{"formula": "Pb2FeN2", "sg": "#139", "xc": "DFT-PBEsol", "remark": "not the ground state", "cell volume V [Å³]": 167.7, "number of formula units Z": 2}
{"formula": "hexagonal close-packed V", "xc": "SevenNet-0 (machine-learned potential)", "unit cell volume [Å³]": 27.67, "number of atoms in the cell": 2}